DFT results

| compound | symmetry | functional | remark | result |
|---|---|---|---|---|
| Sr2Pd | I4/mmm | DFT-PBEsol | - | unit cell volume 197.9 Å³; number of atoms in the cell 6 |
| Gd<sub>15</sub>LuBi<sub>16</sub>O<sub>48</sub> | R3 | DFT-r2SCAN | - | unit cell volume (hexagonal axes, 240 atoms) 3797 Å³ |
| Fe2NiSn3 | Cmmm | DFT-HSE06 | - | unit cell volume (12 atoms) 223.5 Å³ |
| SiO<sub>2</sub> | C222<sub>1</sub> | DFT (LDA) | - | unit cell volume 348.8 Å³; number of formula units Z 8; volume per atom 14.53 Å³ |
| TiPdSi | P-62m | DFT-r2SCAN | - | unit cell volume (9 atoms) 133.1 Å³ |
| Ga<sub>8</sub>N<sub>2</sub>AsP<sub>3</sub>Sb<sub>2</sub> | C2 | SevenNet-0 (machine-learned potential) | - | unit cell volume (Z = 2) 663.4 Å³ |
| Hf<sub>5</sub>ZrN<sub>5</sub> | C2/m | DFT-r2SCAN | - | unit cell volume (Z = 2) 279.4 Å³ |
| CuBe<sub>4</sub>As<sub>3</sub> | Ibca | DFT-r2SCAN | - | unit cell volume (Z = 8) 936.3 Å³; volume per atom 14.63 Å³ |
| Al<sub>2</sub>CO | P-6m2 | DFT-PBE | - | unit cell volume 42.78 Å³; number of atoms in the cell 4; volume per atom 10.69 Å³ |
| HfZrSe<sub>3</sub> | R-3 | DFT-r2SCAN | - | unit cell volume (hexagonal axes) 703.5 Å³; number of formula units Z 6 |
| Cs<sub>4</sub>Sn<sub>3</sub>S<sub>3</sub> | Fmm2 | PET-OMat-S (machine-learned potential) | - | unit cell volume (Z = 4) 1720 Å³ |
| CaYRh6B4 | Pmmm | DFT-r2SCAN | - | unit cell volume 156.5 Å³; number of formula units Z 1; volume per atom 13.04 Å³ |
| PrNiZn | P-62m | DFT-r2SCAN | - | unit cell volume (Z = 3) 173.2 Å³ |
| HgZnSn<sub>2</sub>Sb<sub>4</sub> | Aem2 | DFT-PBEsol | - | unit cell volume (32 atoms) 1049 Å³ |
| Tl2SnPbI6 | P4/m | PET-OMAD-S (machine-learned potential) | - | unit cell volume (10 atoms) 428.3 Å³ |
| AuC<sub>4</sub>N<sub>3</sub> | Ima2 | PET-OMAD-S+D3(BJ) (machine-learned potential) | doubtful: it relaxed to a cell whose proportions differ from the given one's by over 8% | unit cell volume 480.7 Å³; number of formula units Z 4 |
| LuBO<sub>3</sub> | P2<sub>1</sub>2<sub>1</sub>2<sub>1</sub> | DFT-PBE | - | unit cell volume 202.6 Å³; number of atoms in the cell 20 |
| CoNi<sub>3</sub>W<sub>8</sub> | Pm-3m | DFT-PBEsol | - | unit cell volume 186.9 Å³; number of atoms in the cell 12 |
| WRu3In2 | P4/mmm | DFT-HSE06 | - | unit cell volume (6 atoms) 94.63 Å³; volume per atom 15.77 Å³ |
| Pb5HgS3Te3 | P3m1 | r2SCAN+rVV10 | - | unit cell volume 349.6 Å³; number of atoms in the cell 12 |
| Cs<sub>2</sub>Al<sub>2</sub>As<sub>2</sub>S | C2/m | DFT-r2SCAN | - | unit cell volume (Z = 2) 414.5 Å³ |
| Ca<sub>3</sub>Ta<sub>2</sub>O<sub>3</sub>Se<sub>4</sub> | P6<sub>3</sub> | SevenNet-l3i5 (machine-learned potential) | - | unit cell volume (24 atoms) 497.8 Å³ |
| In<sub>2</sub>Sn<sub>2</sub>O<sub>5</sub> | P-3m1 | r2SCAN+rVV10 | - | unit cell volume 130.3 Å³; number of atoms in the cell 9 |
| CdS | P63/mmc | DFT-PBE | - | unit cell volume (4 atoms) 84.71 Å³ |